r²SCAN predicts that tetragonal HfTaRu₂ in No. 123 has a net moment of 0.37 μB/formula unit. LDA predicts that orthorhombic CrAlSe₃ in No. 36 has a net magnetic moment per f.u. of 3.0 Bohr magnetons.